Mg7Ag5In (space group Imm2) | DFT-r2SCAN | unscreened intraband plasma energy: 4.27 eV | lowest unscreened intraband plasma energy over electric-field directions: 3.96 eV | lowest plasmon frequency: 9.49 eV | localised surface plasmon Q factor (−ε1/ε2) for 633 nm light: 1.7 | solar-weighted absorptance of an optically thick sample: 17 % | fraction of daylight transmitted by a 10-nm-thick film: 23 %
CuGaAl (space group P42/mmc) | DFT-r2SCAN | unscreened intraband plasma energy: 8.26 eV | lowest unscreened intraband plasma energy over electric-field directions: 8.02 eV | lowest plasmon frequency: 15.06 eV | solar-weighted absorptance of an optically thick sample: 27 % | fraction of daylight transmitted by a 10-nm-thick film: 16 % | hyperbolic bandwidth: 0.00 eV
Lu3Pd2Ga9 (space group Immm) | DFT-r2SCAN | unscreened intraband plasma energy: 2.94 eV | lowest unscreened intraband plasma energy over electric-field directions: 2.69 eV | lowest plasmon frequency: 14.84 eV | solar-weighted absorptance of an optically thick sample: 40 % | fraction of daylight transmitted by a 10-nm-thick film: 14 % | hyperbolic bandwidth: 0.00 eV
Cu2GeTe2Se (space group Imm2) | r2SCAN+rVV10 | unscreened intraband plasma energy: 1.83 eV | lowest unscreened intraband plasma energy over electric-field directions: 1.57 eV | lowest plasmon frequency: 16.57 eV | solar-weighted absorptance of an optically thick sample: 65 % | fraction of daylight transmitted by a 10-nm-thick film: 56 % | hyperbolic bandwidth: 0.00 eV